Calculations on Hf2MnIn (space group Fm-3m) with r2SCAN yield a total spin moment per formula unit of 0.00 μB. With r2SCAN+U+rVV10, we obtain for CuSiO₃ (space group P-1) (remark: the magnetic order is undecided) a total spin moment per formula unit of 0.00 μB.